Calculated properties

| Compound | Space group | Theory | Result |
|---|---|---|---|
| KScVCl6 (potassium scandium vanadium chloride) | P-31c | r²SCAN+U+rVV10 | net spin moment 0.33 Bohr magnetons per atom |
| Zn2InAs2 (zinc indium arsenide) | P-3m1 | r2SCAN | unscreened free-electron (Drude) plasma energy 4.40 eV; minimum unscreened ħω_p over polarizations 4.16 eV; ħω of the lowest plasmon 14.54 eV; solar-weighted absorptance of an optically thick sample 50 %; daylight transmittance of a 10 nm film 20 %; spectral extent of optical hyperbolicity 0.00 eV |